When an In antisite on the Ag site (In(Ag)) in AgInS₂ [R3̄m] (at the allowed chemical potentials that minimize its formation energy) is calculated with r2SCAN with HSE06 band edges (remark: further charges may be stable), the defect formation energy ΔH_D,q (q = +2, E_F = E_V) is -1.07 eV.
When Li on Zn's site in MgZnSeS [R3m] (in the growth that favours it most) is calculated with r2SCAN with HSE06 band edges (remark: further charges may be stable), the defect formation energy ΔH_D,q (q = 0, E_F = E_V) is 1.01 eV and the defect formation energy ΔH_D,q (q = -1, E_F = E_V) is 1.61 eV.
When interstitial O in Ta2O3(TeO3)2 [P21/c] (in the growth that favours it most) is calculated with r2SCAN with HSE06 band edges (remark: further charges may be stable), the defect formation energy ΔH_D,q (q = 0, E_F = E_V) is 2.83 eV and the defect formation energy ΔH_D,q (q = -2, E_F = E_V) is 6.77 eV.
When substitutional Tb on the Ag site in monoclinic Ag₂In₂STe₃ [#5] (growth conditions most conducive to defect formation) is calculated with r2SCAN+rVV10 with HSE06 band edges (remark: further charges may be stable), the defect formation energy ΔH_D,q (q = +2, E_F = E_V) is 1.49 eV, the defect formation energy ΔH_D,q (q = +1, E_F = E_V) is 2.52 eV and the defect formation energy ΔH_D,q (q = 0, E_F = E_V) is 3.57 eV.
When a vacant Y site (Va(Y)) in CaCuSe₂TeY [Cmcm] (at the allowed chemical potentials that minimize its formation energy) is calculated with r2SCAN+rVV10 with HSE06 band edges (remark: further charges may be stable), the defect formation energy ΔH_D,q (q = +1, E_F = E_V) is 3.39 eV and the defect formation energy ΔH_D,q (q = -3, E_F = E_V) is 3.87 eV.
We ran r2SCAN with HSE06 band edges on a vacant F site (Va(F)) in AsBaFZn [P4/nmm] (at the allowed chemical potentials that minimize its formation energy) and found that its defect formation energy ΔH_D,q (q = +1, E_F = E_V) is -0.31 eV and its defect formation energy ΔH_D,q (q = 0, E_F = E_V) is 0.69 eV.
We ran r2SCAN with HSE06 band edges on Ce replacing Ga (Ce(Ga)) in zinc-blende AsGa [F4̄3m] (at the allowed chemical potentials that minimize its formation energy) and found that its defect formation energy ΔH_D,q (q = +1, E_F = E_V) is 2.73 eV, its defect formation energy ΔH_D,q (q = 0, E_F = E_V) is 2.99 eV and its defect formation energy ΔH_D,q (q = -1, E_F = E_V) is 4.89 eV.
We ran r2SCAN with HSE06 band edges on a vacant Ga site (Va(Ga)) in chalcopyrite CuGaS₂ (at the allowed chemical potentials that minimize its formation energy) (remark: further charges may be stable) and found that its defect formation energy ΔH_D,q (q = +1, E_F = E_V) is 2.99 eV and its defect formation energy ΔH_D,q (q = -3, E_F = E_V) is 4.79 eV.